| crystal | symmetry | case | theory | result |
|---|---|---|---|---|
| Ca2Al2Se5 | P-3m1 | temperature: 600 K | r2SCAN+rVV10 | lattice contribution to the thermal conductivity along a within one grain of size 100 nm 4.0 W/mK; b-axis lattice thermal conductivity of a single 100 nm grain 4.0 W/mK; intragranular κ_lat along the c axis (grain size 100 nm) 0.43 W/mK |
| Ba3AuAs | C2/m | - | r2SCAN+rVV10 | μ_0M_s 0.045 T; spin polarization P at the Fermi energy 16 % |
| Cu3AsSe4 | I-42m | - | DFT-r2SCAN | second-order elastic constant C11 91.7 GPa; second-order elastic constant C12 57.0 GPa; second-order elastic constant C13 57.7 GPa; second-order elastic constant C33 89.2 GPa; second-order elastic constant C44 36.1 GPa; second-order elastic constant C66 35.3 GPa |
| Zr2Ni2Ag | P4/mbm | - | DFT-r2SCAN | K0 142 GPa |